Simulation summary

Task: estimate the Meep, on r²SCAN result for Sc5SiSe4 (I4/m).
Answer: wire grid polarizer contrast ratio at 365 nm 16.9 dB and wire-grid transmission for the passed polarisation at 365 nm 67 %